{"formula": "Pb4Se5Sn", "sg": "R-3m", "xc": "PBEsol", "unit cell volume (hexagonal axes, Z = 3) [Å³]": 838.7}
{"formula": "O6PbSr2Zr", "sg": "C2/m", "xc": "PBEsol", "unit cell volume (Z = 2) [Å³]": 283.2, "volume per atom [Å³]": 14.16}
{"formula": "S", "sg": "Pbam", "xc": "PBE", "remark": "doubtful", "unit cell volume [Å³]": 106.7, "number of atoms in the cell": 4}
{"formula": "GeSi4C5", "sg": "P3m1", "xc": "PBE", "cell volume [Å³]": 109.1, "number of atoms in the cell": 10}